| formula | symmetry | system | theory | remark | result |
|---|---|---|---|---|---|
| Ba2GeO4 | P21/c | Fe on Ge's site, in the growth that favours it most | r2SCAN with HSE06 band edges | further charges may be stable | formation energy in the +2 charge state with the Fermi level at the valence band maximum -3.16 eV; formation energy in the +1 charge state with the Fermi level at the valence band maximum -1.96 eV; formation energy in the -1 charge state with the Fermi level at the valence band maximum 2.83 eV; formation energy in the -2 charge state with the Fermi level at the valence band maximum 8.14 eV |
| BiMgVO5 | P21/c | Mg on Bi's site, in the growth that favours it most | r2SCAN with HSE06 band edges | - | formation energy in the +1 charge state with the Fermi level at the valence band maximum 2.02 eV; formation energy in the 0 charge state with the Fermi level at the valence band maximum 2.24 eV; formation energy in the -1 charge state with the Fermi level at the valence band maximum 3.38 eV |
| Cs4 H10 Mg3 | Cmce | interstitial H (H$_{\mathrm{i}}$), atomic chemical potentials pinned by the products of host decomposition | r2SCAN with HSE06 band edges | - | formation energy in the +1 charge state with the Fermi level at the valence band maximum -0.83 eV; formation energy in the 0 charge state with the Fermi level at the valence band maximum 1.97 eV; formation energy in the -1 charge state with the Fermi level at the valence band maximum 4.49 eV |
| NiAs-type barium oxide | - | Ba-site Ce (Ce$_{\mathrm{Ba}}$), growth conditions most conducive to defect formation | r2SCAN with HSE06 band edges | further charges may be stable | formation energy in the +3 charge state with the Fermi level at the valence band maximum -5.29 eV; formation energy in the +2 charge state with the Fermi level at the valence band maximum -5.64 eV; formation energy in the +1 charge state with the Fermi level at the valence band maximum -3.14 eV |
| YZnAsO | P4/nmm | Li on Zn's site, in the growth that favours it most | r2SCAN with HSE06 band edges | - | formation energy in the 0 charge state with the Fermi level at the valence band maximum 0.50 eV; formation energy in the -1 charge state with the Fermi level at the valence band maximum 0.51 eV |
| Be1 Cd3 Te4 | I$\bar{4}$2m | Be vacancy (V$_{\mathrm{Be}}$), growth conditions most conducive to defect formation | r2SCAN+rVV10 with HSE06 band edges | - | formation energy in the +2 charge state with the Fermi level at the valence band maximum 1.68 eV; formation energy in the 0 charge state with the Fermi level at the valence band maximum 1.68 eV; formation energy in the -1 charge state with the Fermi level at the valence band maximum 2.06 eV; formation energy in the -2 charge state with the Fermi level at the valence band maximum 2.61 eV |
| Mo1 Se2 Te2 W1 | P$\bar{6}$m2 | Se-site N (N$_{\mathrm{Se}}$), growth conditions most conducive to defect formation | r2SCAN+rVV10 with HSE06 band edges | - | formation energy in the 0 charge state with the Fermi level at the valence band maximum 1.96 eV; formation energy in the -1 charge state with the Fermi level at the valence band maximum 2.03 eV |
| Ba2 F10 Mg3 | C2/m | H interstitial (H$_{\mathrm{i}}$), growth conditions most conducive to defect formation | r2SCAN with HSE06 band edges | - | formation energy in the +1 charge state with the Fermi level at the valence band maximum -3.57 eV; formation energy in the -1 charge state with the Fermi level at the valence band maximum 8.84 eV |
| BeO (beryllium oxide) | P4$_2$/mnm | interstitial O (O$_{\mathrm{i}}$), growth conditions most conducive to defect formation | r2SCAN with HSE06 band edges | - | formation energy in the +3 charge state with the Fermi level at the valence band maximum 3.84 eV; formation energy in the +2 charge state with the Fermi level at the valence band maximum 3.45 eV; formation energy in the +1 charge state with the Fermi level at the valence band maximum 3.22 eV; formation energy in the 0 charge state with the Fermi level at the valence band maximum 4.31 eV; formation energy in the -1 charge state with the Fermi level at the valence band maximum 8.91 eV; formation energy in the -2 charge state with the Fermi level at the valence band maximum 13.55 eV |
| orthorhombic calcium stannate | - | Ca-site Er (Er$_{\mathrm{Ca}}$), growth conditions most conducive to defect formation | r2SCAN with HSE06 band edges | further charges may be stable | formation energy in the +1 charge state with the Fermi level at the valence band maximum -3.19 eV; formation energy in the 0 charge state with the Fermi level at the valence band maximum 0.98 eV |
| Li2 O4 Rb2 Si1 | P$\bar{1}$ | Rb-site Ba (Ba$_{\mathrm{Rb}}$), 2i, frac. coords. 0.29 0.73 0.02, growth conditions minimizing the defect's E$_{form}$ | r2SCAN with HSE06 band edges | further charges may be stable | formation energy in the +1 charge state with the Fermi level at the valence band maximum -3.34 eV |
| Ag2CdSiSe4 | I-42m | Sr on Ag's site, in the growth that favours it most | r2SCAN+rVV10 with HSE06 band edges | - | formation energy in the +1 charge state with the Fermi level at the valence band maximum 0.62 eV; formation energy in the 0 charge state with the Fermi level at the valence band maximum 2.00 eV |
| Na$_3$Bi (sodium bismuthide) | P$\bar{3}$c1 | Na vacancy (V$_{\mathrm{Na}}$), Wyckoff site 12g, x = 0.02, y = 0.35, z = 0.42, growth conditions minimizing the defect's E$_{form}$ | r2SCAN+rVV10 with HSE06 band edges | - | formation energy in the 0 charge state with the Fermi level at the valence band maximum 0.95 eV; formation energy in the -1 charge state with the Fermi level at the valence band maximum 1.02 eV |
| GaSe2 | P1 | P on Se's site, site 1a at 0.5 0.89 0.24, in the growth that favours it most | r2SCAN+rVV10 with HSE06 band edges | - | formation energy in the 0 charge state with the Fermi level at the valence band maximum 1.50 eV; formation energy in the -1 charge state with the Fermi level at the valence band maximum 1.64 eV |
| majindeite (Mg$_2$Mo$_3$O$_8$) | - | Mo on the Mg site (Mo$_{\mathrm{Mg}}$), Wyckoff position 2b at (1/3, 2/3, 0.44), growth conditions that minimize the defect formation energy | r2SCAN with HSE06 band edges | further charges may be stable | formation energy in the +3 charge state with the Fermi level at the valence band maximum -2.88 eV; formation energy in the +2 charge state with the Fermi level at the valence band maximum -2.46 eV; formation energy in the +1 charge state with the Fermi level at the valence band maximum -1.49 eV |
| SrLaAsSe | R3m | Se vacancy, in the growth that favours it most | r2SCAN+rVV10 with HSE06 band edges | further charges may be stable | formation energy in the +2 charge state with the Fermi level at the valence band maximum -1.68 eV; formation energy in the +1 charge state with the Fermi level at the valence band maximum -0.99 eV |
| Be1 N4 Si2 Zn1 | I$\bar{4}$ | Zn on the Be site (Zn$_{\mathrm{Be}}$), growth conditions most conducive to defect formation | r2SCAN with HSE06 band edges | further charges may be stable | formation energy in the 0 charge state with the Fermi level at the valence band maximum 0.00 eV |
| Cu2 La2 O2 S1 Te1 | P4mm | Cu vacancy (V$_{\mathrm{Cu}}$), growth conditions most conducive to defect formation | r2SCAN with HSE06 band edges | - | formation energy in the 0 charge state with the Fermi level at the valence band maximum 0.49 eV; formation energy in the -1 charge state with the Fermi level at the valence band maximum 0.52 eV |
| MgCrO$_4$ (magnesium chromate) | Cmcm | Mg-site Li (Li$_{\mathrm{Mg}}$), atomic chemical potentials pinned by the products of host decomposition | r2SCAN with HSE06 band edges | further charges may be stable | formation energy in the +1 charge state with the Fermi level at the valence band maximum 2.58 eV; formation energy in the 0 charge state with the Fermi level at the valence band maximum 2.45 eV; formation energy in the -1 charge state with the Fermi level at the valence band maximum 3.38 eV |
| Ag2 Cd1 Se2 Si1 Te2 | C2 | H interstitial (H$_{\mathrm{i}}$), growth conditions most conducive to defect formation | r2SCAN+rVV10 with HSE06 band edges | - | formation energy in the +1 charge state with the Fermi level at the valence band maximum 0.92 eV; formation energy in the -1 charge state with the Fermi level at the valence band maximum 2.25 eV |
| As4 Be1 Ge2 Zn1 | I$\bar{4}$ | Zn vacancy (V$_{\mathrm{Zn}}$), growth conditions most conducive to defect formation | r2SCAN with HSE06 band edges | - | formation energy in the 0 charge state with the Fermi level at the valence band maximum 2.50 eV; formation energy in the -1 charge state with the Fermi level at the valence band maximum 2.52 eV; formation energy in the -2 charge state with the Fermi level at the valence band maximum 2.62 eV |
| Zn2Ge2AsP3 | C2 | interstitial H, in the growth that favours it most | r2SCAN with HSE06 band edges | - | formation energy in the +1 charge state with the Fermi level at the valence band maximum 0.94 eV; formation energy in the -1 charge state with the Fermi level at the valence band maximum 3.13 eV |
| Ba2 O1 Te1 | P4/nmm | Ba-site K (K$_{\mathrm{Ba}}$), under growth conditions most conducive to the defect, on the 2a site at (0.75, 0.25, 0) | r2SCAN+rVV10 with HSE06 band edges | further charges may be stable | formation energy in the 0 charge state with the Fermi level at the valence band maximum 1.42 eV; formation energy in the -1 charge state with the Fermi level at the valence band maximum 1.67 eV |
| Ga2 Se2 Te1 | I4$_1$md | Te-site F (F$_{\mathrm{Te}}$), growth conditions most conducive to defect formation | r2SCAN+rVV10 with HSE06 band edges | - | formation energy in the +1 charge state with the Fermi level at the valence band maximum 0.90 eV; formation energy in the 0 charge state with the Fermi level at the valence band maximum 1.99 eV; formation energy in the -1 charge state with the Fermi level at the valence band maximum 3.30 eV |